formula; symmetry; theory; remark; result
elemental silicon-XII; -; LDA; -; "conventional cell volume (hexagonal axes) 418.4 Å³; number of atoms in the cell 24"
Ge1 O4 Ti1; Cmmm; r2SCAN+D3(BJ); -; "unit-cell volume 117.7 Å³; number of formula units Z 2"
Ir1 Nb1 Si1; F-43m; LDA; -; volume of the conventional unit cell (Z = 4) 200.3 Å³
Ag4 Au4 Ge1; I4/mmm; HISS; -; unit cell volume (18 atoms) 315.0 Å³
Li1 Mn3 O6; Immm; r2SCAN; -; "conventional cell volume 365.2 Å³; number of atoms in the cell 40"
NiCo2Ge2; P3m1; r2SCAN; -; "unit cell volume 62.81 Å³; number of atoms in the cell 5; volume per atom 12.56 Å³"
AcRh2; Fd-3m; r2SCAN; -; "unit cell volume 475.7 Å³; number of atoms in the cell 24; volume per atom 19.82 Å³"
germanium disulphide (GeS2); P3_221; r2SCAN+rVV10; -; "volume of the unit cell (Z = 12) 1269 Å³; volume per atom 35.26 Å³"
MnFe2; Fmmm; PET-OMat-S (machine-learned potential); -; unit cell volume (Z = 4) 134.8 Å³
Au3 Bi1 Sn3; R-3; PBEsol; -; unit cell volume (hexagonal axes, 42 atoms) 1071 Å³
Br3 K1 Mg1; Pnma; PBE; -; cell volume V (Z = 4) 601.0 Å³
BaMnO3; P63mc; BEEF-vdW; -; "unit cell volume 140.8 Å³; number of formula units Z 2"
La3 Nb1 O7; Cmcm; PBE; -; cell volume (Z = 4) 667.8 Å³
Cd1 Rh7; Fm-3m; PET-OMat-S (machine-learned potential); -; "cell volume 469.9 Å³; number of atoms in the cell 32"
C2 Nb3; P4/mbm; LDA; -; "unit cell volume 117.0 Å³; number of formula units Z 2; volume per atom 11.70 Å³"
Cd2 Cl6 Mn1; P-31m; r2SCAN+rVV10; -; unit-cell volume (9 atoms) 215.9 Å³
beta-cobalt monoaluminide; -; PET-OMat-S (machine-learned potential); -; "unit cell volume 23.18 Å³; number of formula units Z 1"
Al1 Co4 Hf3; R-3m; HSE06; -; "unit cell volume (hexagonal axes) 366.8 Å³; number of atoms in the cell 24"
Co2 Lu1; P6_3/mmc; r2SCAN; -; "unit cell volume 177.2 Å³; number of formula units Z 4; volume per atom 14.77 Å³"
Co1 Ir1 Mn1 Si1; C2; r2SCAN; -; unit cell volume (16 atoms) 201.3 Å³
Au3 In3 S3 Se2 Te1; Cm; HSE06; doubtful: this method may have relaxed the cell to another structure than the given one; "volume of the conventional unit cell 703.2 Å³; number of formula units Z 2; volume per atom 29.30 Å³"
Ca2 Co3 Pt1; R-3m; PBEsol; -; "volume of the unit cell (hexagonal axes) 282.9 Å³; number of atoms in the cell 18; volume per atom 15.71 Å³"
Ag1 Ba1 Sr1 Zn1; R3m; r2SCAN; -; "unit-cell volume (hexagonal axes) 456.7 Å³; number of formula units Z 3"
Os5 Ta3; Cmmm; PBE; -; "unit-cell volume (Z = 2) 252.5 Å³; volume per atom 15.78 Å³"